{"formula": "CuAgLi₅", "sg": "Imm2", "xc": "r2SCAN", "unit cell volume (14 atoms) [Å³]": 220.7}
{"formula": "SnGeTe₂", "sg": "Cm", "xc": "PET-OMat-S (machine-learned potential)", "unit cell volume [Å³]": 246.6, "number of formula units Z": 2}